Computed values

With PBEsol, we obtain for NaAgZn4Sc2O8 [R-3m, no. 166] a volume of the unit cell (hexagonal axes) of 584.2 Å³, a number of atoms in the cell of 48 and a volume per atom of 12.17 Å³.
Calculations on MgGaB4 [Immm, no. 71] with r2SCAN yield a volume of the unit cell (Z = 2) of 112.0 Å³.
With r2SCAN, we obtain for LuPt3Ge [P4mm] a volume of the unit cell of 92.52 Å³ and a number of atoms in the cell of 5.
With r2SCAN, we obtain for Li2Ca2Ta3O10 [I4/mmm, no. 139] a volume of the unit cell (Z = 2) of 408.0 Å³.
Calculations on CaLu2O4 [Fd-3m, no. 227] with MS1 yield a volume of the unit cell (56 atoms) of 852.9 Å³.
Calculations on La2ScO2 [I4/mmm] with PBEsol yield a volume of the unit cell (10 atoms) of 259.7 Å³.
With r2SCAN+rVV10, we obtain for Hf2S2SeTe [Pm, no. 6] a volume of the unit cell of 152.3 Å³, a number of formula units Z of 1 and a volume per atom of 25.38 Å³.
With r2SCAN+rVV10, we obtain for BaGdSb [I4/mmm, no. 139] a volume of the unit cell of 432.1 Å³ and a number of atoms in the cell of 12.
With PET-MAD-S 1.6 (machine-learned potential), we obtain for Hf2CuAl3 [Cm, no. 8] a volume of the unit cell of 200.2 Å³ and a number of atoms in the cell of 12.
Calculations on VPdAu [Pmmm, no. 47] with PBEsol yield a volume of the unit cell (6 atoms) of 87.79 Å³.
With rVV10, we obtain for InSb3Se2Te4 [R3m, no. 160] a volume of the unit cell (hexagonal axes, Z = 3) of 951.9 Å³.
Calculations on Na3H2F [I4/mmm, no. 139] with vdW-DF-cx yield a volume of the unit cell of 167.1 Å³ and a number of atoms in the cell of 12.
With PET-MAD-S 1.6 (machine-learned potential), we obtain for SrCu2Al [R-3m] a volume of the unit cell (hexagonal axes) of 255.7 Å³ and a number of atoms in the cell of 12.
Calculations on Na3TlI4 [Cmmm, no. 65] with r2SCAN+D3(BJ) yield a volume of the unit cell (Z = 2) of 567.7 Å³.
With PET-OMat-S+D3(BJ) (machine-learned potential), we obtain for TiSn2S3Se3 [P3m1] a volume of the unit cell of 204.7 Å³, a number of formula units Z of 1 and a volume per atom of 22.75 Å³.
Calculations on NpCo2 [Fd-3m, no. 227] with LDA yield a volume of the unit cell (24 atoms) of 298.1 Å³.
With EAM (force field), we obtain for W3Ta2 [Fmmm, no. 69] a volume of the unit cell (20 atoms) of 332.2 Å³.
With r2SCAN, we obtain for LaZrAu2Ge2 [P-3m1, no. 164] a volume of the unit cell of 128.1 Å³, a number of formula units Z of 1 and a volume per atom of 21.36 Å³.
Calculations on Ba2LaZn6 [P6/mmm, no. 191] with r2SCAN yield a volume of the unit cell (Z = 1) of 235.5 Å³ and a volume per atom of 26.17 Å³.
With r2SCAN+rVV10, we obtain for Mg10ZnO10(OH)F [R3m, no. 160] a volume of the unit cell (hexagonal axes, Z = 6) of 1319 Å³.
Calculations on WN [P63mc, no. 186] with LDA yield a volume of the unit cell (Z = 2) of 45.40 Å³.
With r2SCAN, we obtain for Pt3Ag2 [P-3m1, no. 164] a volume of the unit cell (5 atoms) of 79.45 Å³.
With PET-OMAD-S (machine-learned potential), we obtain for HfWO5 [Pm, no. 6] a volume of the unit cell (7 atoms) of 95.31 Å³ and a volume per atom of 13.62 Å³.
Calculations on Cd6HfO8 [Fm-3m, no. 225] with SevenNet-0 (machine-learned potential) yield a volume of the unit cell (60 atoms) of 860.0 Å³ and a volume per atom of 14.33 Å³.
With PBEsol, we obtain for B2NAs [Pmn21, no. 31] a volume of the unit cell (Z = 2) of 75.26 Å³ and a volume per atom of 9.407 Å³.
With MACE-MPA-0 (machine-learned potential), we obtain for InGaB2N4 [I-42m, no. 121] a volume of the unit cell of 149.3 Å³, a number of formula units Z of 2 and a volume per atom of 9.333 Å³.
With r2SCAN, we obtain for Ba2H2Te [I4/mmm, no. 139] a volume of the unit cell (Z = 2) of 270.2 Å³.
Calculations on MgAu5Zn2 [I4/mmm, no. 139] with PBEsol yield a volume of the unit cell (16 atoms) of 257.7 Å³ and a volume per atom of 16.11 Å³.
With r2SCAN+U, we obtain for MnZrV2O6 [P1] a volume of the unit cell of 110.8 Å³, a number of formula units Z of 1 and a volume per atom of 11.08 Å³.
With r2SCAN, we obtain for SnSi7 [R3, no. 146] a volume of the unit cell (hexagonal axes, 24 atoms) of 473.1 Å³.
With AM05, we obtain for Mg2TiSiO6 [Cm, no. 8] a volume of the unit cell of 219.7 Å³ and a number of formula units Z of 2.
With r2SCAN, we obtain for Cd2HgSeS2 [Imm2] a volume of the unit cell of 320.6 Å³ and a number of atoms in the cell of 12.